Calculated properties

manganese cobalt germanide Mn₄Co₁₁Ge₅ (R3̄m)
functional: DFT (r2SCAN)
net moment: 1.30 μB per atom